Computed values

## AgIrMg2 in P4/mmm, tetragonal
r2SCAN results
EFG tensor eigenvalue Vzz for Mg: 1.73 ×10²¹ V/m²
Mg-site field-gradient asymmetry parameter: 0.84
magnitude of the Mg quadrupole coupling constant: 8.31 MHz
highest NQR transition frequency for Mg: 2.26 MHz
EFG tensor eigenvalue Vzz for Ag: 10.1 ×10²¹ V/m²
Ag-site field-gradient asymmetry parameter: 0.00

## KRuBr6 in F-43m
r2SCAN+rVV10 results
EFG tensor eigenvalue Vzz for K: 0.008 ×10²¹ V/m²
K-site field-gradient asymmetry parameter: 0.00
magnitude of the K quadrupole coupling constant: 0.012 MHz
highest NQR transition frequency for K: 0.006 MHz
EFG tensor eigenvalue Vzz for Ru: 0.014 ×10²¹ V/m²
Ru-site field-gradient asymmetry parameter: 0.00

## Br6LiNaNb in P-31c, trigonal
r2SCAN+rVV10 results
EFG tensor eigenvalue Vzz for Br: 18.6 ×10²¹ V/m²
Br-site field-gradient asymmetry parameter: 0.51
magnitude of the Br quadrupole coupling constant: 139 MHz
highest NQR transition frequency for Br: 72.4 MHz

## Ca5GePd2 in I4/mcm, tetragonal
r2SCAN results
EFG tensor eigenvalue Vzz for Pd: -7.51 ×10²¹ V/m²
Pd-site field-gradient asymmetry parameter: 0.14
magnitude of the Pd quadrupole coupling constant: 120 MHz
highest NQR transition frequency for Pd: 35.8 MHz
EFG tensor eigenvalue Vzz for Ge: 1.93 ×10²¹ V/m²
Ge-site field-gradient asymmetry parameter: 0.00

## GdHO4Si in P21/c, monoclinic
r2SCAN results
EFG tensor eigenvalue Vzz for Gd: -18.4 ×10²¹ V/m²
Gd-site field-gradient asymmetry parameter: 0.90
magnitude of the Gd quadrupole coupling constant: 566 MHz
highest NQR transition frequency for Gd: 319 MHz
EFG tensor eigenvalue Vzz for H: 3.86 ×10²¹ V/m²
H-site field-gradient asymmetry parameter: 0.03

## Mg2Ga5 in C2/m
r2SCAN results
EFG tensor eigenvalue Vzz for Mg: -0.16 ×10²¹ V/m²
Mg-site field-gradient asymmetry parameter: 0.62
magnitude of the Mg quadrupole coupling constant: 0.760 MHz
highest NQR transition frequency for Mg: 0.214 MHz

## AuBa3Pd in C2/m, monoclinic
r2SCAN results
EFG tensor eigenvalue Vzz for Pd: -3.06 ×10²¹ V/m²
Pd-site field-gradient asymmetry parameter: 0.33
magnitude of the Pd quadrupole coupling constant: 48.9 MHz
highest NQR transition frequency for Pd: 14.4 MHz

## LaN4Sr2Ta in Pmn21, orthorhombic
r2SCAN results
EFG tensor eigenvalue Vzz for Sr: -5.47 ×10²¹ V/m²
Sr-site field-gradient asymmetry parameter: 0.26
magnitude of the Sr quadrupole coupling constant: 40.3 MHz
highest NQR transition frequency for Sr: 6.69 MHz
EFG tensor eigenvalue Vzz for La: -7.24 ×10²¹ V/m²
La-site field-gradient asymmetry parameter: 0.83

## Ag2F6GaTl in R-3, rhombohedral
r2SCAN results
EFG tensor eigenvalue Vzz for Tl: 5.89 ×10²¹ V/m²
Tl-site field-gradient asymmetry parameter: 0.00
EFG tensor eigenvalue Vzz for Ag: 7.35 ×10²¹ V/m²
Ag-site field-gradient asymmetry parameter: 0.00
EFG tensor eigenvalue Vzz for Ga: 0.129 ×10²¹ V/m²
Ga-site field-gradient asymmetry parameter: 0.00

## Ca2InZn2 in Cmmm, orthorhombic
r2SCAN results
EFG tensor eigenvalue Vzz for Ca: -0.58 ×10²¹ V/m²
Ca-site field-gradient asymmetry parameter: 0.48
magnitude of the Ca quadrupole coupling constant: 0.576 MHz
highest NQR transition frequency for Ca: 0.121 MHz
EFG tensor eigenvalue Vzz for Zn: 6.40 ×10²¹ V/m²
Zn-site field-gradient asymmetry parameter: 0.42

## ThTc4Ge2 in Cmmm
r2SCAN results
EFG tensor eigenvalue Vzz for Th: -17.2 ×10²¹ V/m²
Th-site field-gradient asymmetry parameter: 0.21
magnitude of the Th quadrupole coupling constant: 1293 MHz
highest NQR transition frequency for Th: 385 MHz
EFG tensor eigenvalue Vzz for Ge: 6.55 ×10²¹ V/m²
Ge-site field-gradient asymmetry parameter: 0.08

## BaCaO6Ti2 in Amm2, orthorhombic
r2SCAN results
EFG tensor eigenvalue Vzz for Ba: -7.14 ×10²¹ V/m²
Ba-site field-gradient asymmetry parameter: 0.64
magnitude of the Ba quadrupole coupling constant: 40.8 MHz
highest NQR transition frequency for Ba: 21.7 MHz
EFG tensor eigenvalue Vzz for Ca: 1.88 ×10²¹ V/m²
Ca-site field-gradient asymmetry parameter: 0.51

## Ba2LaS5Sn in Cmc21, orthorhombic
r2SCAN+rVV10 results
EFG tensor eigenvalue Vzz for La: 8.38 ×10²¹ V/m²
La-site field-gradient asymmetry parameter: 0.30
magnitude of the La quadrupole coupling constant: 41.7 MHz
highest NQR transition frequency for La: 8.86 MHz
EFG tensor eigenvalue Vzz for Sn: 16.7 ×10²¹ V/m²
Sn-site field-gradient asymmetry parameter: 0.84

## AgF6InRb2 in Fm-3m, cubic
r2SCAN results
EFG tensor eigenvalue Vzz for Rb: 0.00 ×10²¹ V/m²
EFG tensor eigenvalue Vzz for Ag: 0.00 ×10²¹ V/m²
EFG tensor eigenvalue Vzz for In: 0.00 ×10²¹ V/m²
EFG tensor eigenvalue Vzz for F: 8.59 ×10²¹ V/m²
F-site field-gradient asymmetry parameter: 0.00

## HfRu2Sb in P4/mmm, tetragonal
r2SCAN results
EFG tensor eigenvalue Vzz for Ru: -2.97 ×10²¹ V/m²
Ru-site field-gradient asymmetry parameter: 0.66
magnitude of the Ru quadrupole coupling constant: 33.0 MHz
highest NQR transition frequency for Ru: 9.23 MHz
EFG tensor eigenvalue Vzz for Hf: -15.9 ×10²¹ V/m²
Hf-site field-gradient asymmetry parameter: 0.00

## Ga2LaRhRu in I-4m2, tetragonal
r2SCAN results
EFG tensor eigenvalue Vzz for La: -15.2 ×10²¹ V/m²
La-site field-gradient asymmetry parameter: 0.00
magnitude of the La quadrupole coupling constant: 75.9 MHz
highest NQR transition frequency for La: 16.3 MHz
EFG tensor eigenvalue Vzz for Ru: 7.28 ×10²¹ V/m²
Ru-site field-gradient asymmetry parameter: 0.00

## BaInRh in P213, cubic
r2SCAN results
EFG tensor eigenvalue Vzz for Ba: 0.22 ×10²¹ V/m²
Ba-site field-gradient asymmetry parameter: 0.00
magnitude of the Ba quadrupole coupling constant: 1.25 MHz
highest NQR transition frequency for Ba: 0.626 MHz
EFG tensor eigenvalue Vzz for Rh: 4.25 ×10²¹ V/m²
Rh-site field-gradient asymmetry parameter: 0.00

## Gd2HfO5 in Pnma, orthorhombic
r2SCAN results
EFG tensor eigenvalue Vzz for Hf: -23.1 ×10²¹ V/m²
Hf-site field-gradient asymmetry parameter: 0.56
magnitude of the Hf quadrupole coupling constant: 1885 MHz
highest NQR transition frequency for Hf: 391 MHz

## GeLa4Te3 in Cmmm, orthorhombic
r2SCAN+rVV10 results
EFG tensor eigenvalue Vzz for Ge: -0.76 ×10²¹ V/m²
Ge-site field-gradient asymmetry parameter: 0.77
magnitude of the Ge quadrupole coupling constant: 3.61 MHz
highest NQR transition frequency for Ge: 0.572 MHz

## LaP3Y2 in P-3m1, trigonal
r2SCAN results
EFG tensor eigenvalue Vzz for La: -0.84 ×10²¹ V/m²
La-site field-gradient asymmetry parameter: 0.00
magnitude of the La quadrupole coupling constant: 4.19 MHz
highest NQR transition frequency for La: 0.898 MHz
EFG tensor eigenvalue Vzz for Y: 0.10 ×10²¹ V/m²
Y-site field-gradient asymmetry parameter: 0.00

## Cl6K5Rb in C2/m, monoclinic
r2SCAN+rVV10 results
EFG tensor eigenvalue Vzz for Rb: 0.187 ×10²¹ V/m²
Rb-site field-gradient asymmetry parameter: 0.45
magnitude of the Rb quadrupole coupling constant: 0.603 MHz
highest NQR transition frequency for Rb: 0.311 MHz

## C3P3Ta2V4 in C2/c, monoclinic
r2SCAN results
EFG tensor eigenvalue Vzz for Ta: -4.13 ×10²¹ V/m²
Ta-site field-gradient asymmetry parameter: 0.26
magnitude of the Ta quadrupole coupling constant: 316 MHz
highest NQR transition frequency for Ta: 67.3 MHz

## CoSc2Zn in P4/mmm, tetragonal
r2SCAN results
EFG tensor eigenvalue Vzz for Sc: 0.04 ×10²¹ V/m²
Sc-site field-gradient asymmetry parameter: 0.00
magnitude of the Sc quadrupole coupling constant: 0.222 MHz
highest NQR transition frequency for Sc: 0.048 MHz
EFG tensor eigenvalue Vzz for Co: 0.63 ×10²¹ V/m²
Co-site field-gradient asymmetry parameter: 0.00

## AcO6ReTl2 in C2/m, monoclinic
r2SCAN results
EFG tensor eigenvalue Vzz for Tl: 2.11 ×10²¹ V/m²
Tl-site field-gradient asymmetry parameter: 0.19
EFG tensor eigenvalue Vzz for Ac: -18.3 ×10²¹ V/m²
Ac-site field-gradient asymmetry parameter: 0.37
EFG tensor eigenvalue Vzz for Re: -5.92 ×10²¹ V/m²
Re-site field-gradient asymmetry parameter: 0.34

## SnI2O6F2 in P21
r2SCAN+rVV10 results
EFG tensor eigenvalue Vzz for Sn: -3.30 ×10²¹ V/m²
Sn-site field-gradient asymmetry parameter: 0.50

## MnO12V4 in P1, triclinic
r2SCAN+U results
EFG tensor eigenvalue Vzz for Mn: 1.15 ×10²¹ V/m²
Mn-site field-gradient asymmetry parameter: 0.51
magnitude of the Mn quadrupole coupling constant: 9.20 MHz
highest NQR transition frequency for Mn: 2.64 MHz

## O7Pd2Sc2 in Fd-3m, cubic
r2SCAN results
EFG tensor eigenvalue Vzz for Sc: -3.32 ×10²¹ V/m²
Sc-site field-gradient asymmetry parameter: 0.00
magnitude of the Sc quadrupole coupling constant: 17.7 MHz
highest NQR transition frequency for Sc: 3.78 MHz

## F6HfPd in R-3, rhombohedral
r2SCAN results
EFG tensor eigenvalue Vzz for Hf: -2.82 ×10²¹ V/m²
Hf-site field-gradient asymmetry parameter: 0.03
magnitude of the Hf quadrupole coupling constant: 230 MHz
highest NQR transition frequency for Hf: 49.3 MHz
EFG tensor eigenvalue Vzz for F: 8.42 ×10²¹ V/m²
F-site field-gradient asymmetry parameter: 0.19

## Hf2MoCo3 in P63/mmc
r2SCAN results
EFG tensor eigenvalue Vzz for Hf: 6.81 ×10²¹ V/m²
Hf-site field-gradient asymmetry parameter: 0.17
magnitude of the Hf quadrupole coupling constant: 555 MHz
highest NQR transition frequency for Hf: 119 MHz
EFG tensor eigenvalue Vzz for Mo: -3.41 ×10²¹ V/m²
Mo-site field-gradient asymmetry parameter: 0.26

## O7Sm2Zr2 in Fd-3m, cubic
r2SCAN results
EFG tensor eigenvalue Vzz for Zr: 14.8 ×10²¹ V/m²
Zr-site field-gradient asymmetry parameter: 0.00
magnitude of the Zr quadrupole coupling constant: 63.0 MHz
highest NQR transition frequency for Zr: 18.9 MHz

## AlBaCu in P213, cubic
r2SCAN results
EFG tensor eigenvalue Vzz for Ba: -4.44 ×10²¹ V/m²
Ba-site field-gradient asymmetry parameter: 0.00
magnitude of the Ba quadrupole coupling constant: 25.3 MHz
highest NQR transition frequency for Ba: 12.7 MHz
EFG tensor eigenvalue Vzz for Cu: 6.60 ×10²¹ V/m²
Cu-site field-gradient asymmetry parameter: 0.00

## AuIn2Rh in P4/mmm, tetragonal
r2SCAN results
EFG tensor eigenvalue Vzz for Rh: 2.49 ×10²¹ V/m²
Rh-site field-gradient asymmetry parameter: 0.00
EFG tensor eigenvalue Vzz for In: 1.51 ×10²¹ V/m²
In-site field-gradient asymmetry parameter: 0.00
magnitude of the In quadrupole coupling constant: 28.2 MHz
highest NQR transition frequency for In: 4.69 MHz